DFT results

Compound & Symmetry & Case & Functional & Formation energy with Fermi level in mid gap [eV] \\
\hline
Cd$_3$S$_2$Te & Fdd2, no. 43 & sulfur-on-tellurium antisite, at the allowed chemical potentials that minimize its formation energy & r²SCAN+rVV10 with HSE06 band edges & -0.04 \\
Cd$_4$SeTe$_3$ & P-43m, no. 215 & substitutional vanadium impurity at the cadmium site, at the allowed chemical potentials that minimize its formation energy & r²SCAN+rVV10 with HSE06 band edges & 1.30 \\